DFT results

formula & space group & theory & remark & wavenumber of the lowest-lying optical phonon at the Brillouin zone centre (negative if imaginary) [cm^-1] \\
\hline
Co2In3 & P-3m1 & hybrid DFT (HSE06) & doubtful & 82.71 \\
CdZn3STe3 & R3m & DFT (LDA) & - & 50.25 \\